With r2SCAN+rVV10, we obtain for CuSn3As4 [Pmn21] an EFG tensor eigenvalue V_zz for Cu of -1.54 ×10²¹ V/m², an asymmetry parameter η of the Cu EFG tensor of 0.40, a Cu quadrupolar coupling magnitude of 8.22 MHz and a position of the highest-frequency peak in the copper NQR spectrum of 4.22 MHz.
Calculations on As1 Ca1 Pt5 [R-3, no. 148] with DFT (r2SCAN) yield an EFG tensor eigenvalue V_zz for As of -10.5 ×10²¹ V/m², an asymmetry parameter η of the As EFG tensor of 0.00, an As quadrupolar coupling magnitude of 79.1 MHz and a position of the highest-frequency peak in the arsenic NQR spectrum of 39.5 MHz.
With r2SCAN+rVV10, we obtain for Cr1 Cu1 Rb1 S1 Te2 [P2_1/m, no. 11] an EFG tensor eigenvalue V_zz for S of -4.42 ×10²¹ V/m², an asymmetry parameter η of the S EFG tensor of 0.16, a S quadrupolar coupling magnitude of 7.41 MHz and a position of the highest-frequency peak in the sulfur NQR spectrum of 3.72 MHz.
Calculations on Ge1 Rh2 Sr1 [Cmcm, no. 63] with DFT (r2SCAN) yield an EFG tensor eigenvalue V_zz for Sr of -2.66 ×10²¹ V/m², an asymmetry parameter η of the Sr EFG tensor of 0.07, a Sr quadrupolar coupling magnitude of 19.6 MHz, a position of the highest-frequency peak in the strontium NQR spectrum of 3.27 MHz, an EFG tensor eigenvalue V_zz for Ge of -4.39 ×10²¹ V/m² and an asymmetry parameter η of the Ge EFG tensor of 0.47.
Calculations on As1 Mn2 Ni9 [P4/mmm, no. 123] with DFT (r2SCAN) yield an EFG tensor eigenvalue V_zz for Mn of 0.36 ×10²¹ V/m², an asymmetry parameter η of the Mn EFG tensor of 0.00, a Mn quadrupolar coupling magnitude of 2.84 MHz, a position of the highest-frequency peak in the manganese NQR spectrum of 0.853 MHz, an EFG tensor eigenvalue V_zz for As of 1.95 ×10²¹ V/m² and an asymmetry parameter η of the As EFG tensor of 0.00.
Calculations on BaZrBi2 [R-3m] with r2SCAN+rVV10 yield an EFG tensor eigenvalue V_zz for Ba of -2.42 ×10²¹ V/m², an asymmetry parameter η of the Ba EFG tensor of 0.00, a Ba quadrupolar coupling magnitude of 13.8 MHz, a position of the highest-frequency peak in the barium NQR spectrum of 6.90 MHz, an EFG tensor eigenvalue V_zz for Zr of -2.29 ×10²¹ V/m² and an asymmetry parameter η of the Zr EFG tensor of 0.00.
With r2SCAN+rVV10, we obtain for CsAgSnBr6 [P312] an EFG tensor eigenvalue V_zz for Sn of -0.29 ×10²¹ V/m², an asymmetry parameter η of the Sn EFG tensor of 0.00, an EFG tensor eigenvalue V_zz for Br of 36.7 ×10²¹ V/m², an asymmetry parameter η of the Br EFG tensor of 0.36, a Br quadrupolar coupling magnitude of 274 MHz and a position of the highest-frequency peak in the bromine NQR spectrum of 140 MHz.
With r2SCAN+U, we obtain for Fe1 O6 Sc2 Sn1 [P1, no. 1] an EFG tensor eigenvalue V_zz for Fe of 16.9 ×10²¹ V/m², an asymmetry parameter η of the Fe EFG tensor of 0.10, an EFG tensor eigenvalue V_zz for Sn of 3.36 ×10²¹ V/m² and an asymmetry parameter η of the Sn EFG tensor of 0.43.
Calculations on Bi1 F6 Pd1 [Fm-3m, no. 225] with DFT (r2SCAN) yield an EFG tensor eigenvalue V_zz for F of 19.8 ×10²¹ V/m² and an asymmetry parameter η of the F EFG tensor of 0.00.
Calculations on La1 S3 V1 [Pnma, no. 62] with DFT (r2SCAN) yield an EFG tensor eigenvalue V_zz for La of -2.48 ×10²¹ V/m², an asymmetry parameter η of the La EFG tensor of 0.90, a La quadrupolar coupling magnitude of 12.3 MHz, a position of the highest-frequency peak in the lanthanum NQR spectrum of 2.41 MHz, an EFG tensor eigenvalue V_zz for V of 1.29 ×10²¹ V/m² and an asymmetry parameter η of the V EFG tensor of 0.90.
With DFT (r2SCAN), we obtain for In1 Ru6 Zr5 [Immm, no. 71] an EFG tensor eigenvalue V_zz for In of -1.01 ×10²¹ V/m², an asymmetry parameter η of the In EFG tensor of 0.42, an In quadrupolar coupling magnitude of 18.8 MHz and a position of the highest-frequency peak in the indium NQR spectrum of 3.09 MHz.
Calculations on B1 Co4 Tm1 [P6/mmm, no. 191] with DFT (r2SCAN) yield an EFG tensor eigenvalue V_zz for B of -0.54 ×10²¹ V/m², an asymmetry parameter η of the B EFG tensor of 0.40, a B quadrupolar coupling magnitude of 0.532 MHz and a position of the highest-frequency peak in the boron NQR spectrum of 0.273 MHz.